formula & symmetry & case & method & remark & result \\
\hline
As$_3$Ga$_3$In$_2$S$_3$ & No. 25 & gap: own, wavelength: 589, thickness: 500 & r2SCAN+rVV10 with independent particles and r2SCAN+rVV10's gap & - & spread of the onset of absorption between polarisations 0.38 eV; absorption coefficient at 589 nm 4.98 per μm; limiting solar efficiency of a film 500 nm thick 26.2 %; electronic permittivity by independent particles 8.45 \\
ScGaO3 & R-3 & - & r2SCAN meta-GGA & - & elastic constant (C15) 29.2 GPa \\
Ta8Hg & I4/mmm & - & PET-OMat-S (machine-learned potential) & - & volume 18.5 Å³/atom \\
CdPb$_3$S$_5$Sn & No. 160 & +1% uniaxial strain along [0001], other dimensions held & DFT (PBEsol) & without LO-TO splitting & highest zone-center phonon 239 cm-1 \\
Ge$_4$HfNi$_4$Sc$_2$ & No. 71 & - & r2SCAN meta-GGA & - & computed band gap with spin-orbit coupling 0.00 eV \\
BiLiRuZr & No. 216 & - & DFT (PBEsol) & - & elastic constant C44 72.03 GPa; Poisson's ratio (Hill average) 0.307; longitudinal speed of sound in a polycrystal 4.607 km/s; transverse speed of sound in a polycrystal 2.429 km/s; elastic Debye temperature 313.9 K \\
CoRh$_5$ & No. 123 & - & PET-OMat-S (machine-learned potential) & - & shear modulus (Hill average) 134.4 GPa; Young's modulus (Hill average) 328.2 GPa; elastic constant C11 396.4 GPa; elastic constant C12 64.06 GPa; elastic constant C13 132.6 GPa; elastic constant C33 316.1 GPa \\
Al$_2$Se$_5$ & No. 12 & electrons & HSE06 + SOC & - & Seebeck coefficient at 300 K (doping 1e+18 per cm³) -449 μV/K; Seebeck coefficient at 300 K (doping 1e+19 per cm³) -259 μV/K; Seebeck coefficient at 300 K (doping 1e+20 per cm³) -116 μV/K; Seebeck coefficient at 300 K (doping 1e+21 per cm³) -17 μV/K \\
Au$_5$La$_3$Zn$_6$ & No. 71 & - & r2SCAN meta-GGA & - & formation energy -0.62 eV/atom \\
Cu2Ga2SSeTe2 & C2, No. 5 & - & DFT-LDA & - & highest zone-centre vibration of the computed cell 325.7 cm⁻¹ \\
K$_3$Ni$_2$O$_4$ & No. 11 & - & r2SCAN+U & - & effective density of valence states at 300 K 4.4e+20 per cm³; distance to the next valence band of its spin 0.00 eV; distance to the valence top of the other spin 0.04 eV \\
EuLi$_2$S$_4$Si & No. 121 & - & Boltzmann equation in r2SCAN & without scattering by spins & ratio of the best direction's lattice thermal conductivity to the worst's at 300 K by the Boltzmann equation in r2SCAN 1.12; lattice thermal conductivity in its worst direction at 300 K by the Boltzmann equation in r2SCAN 2.76 W/(m K); mean lattice thermal conductivity at 300 K by the Boltzmann equation in r2SCAN 2.99 W/(m K) \\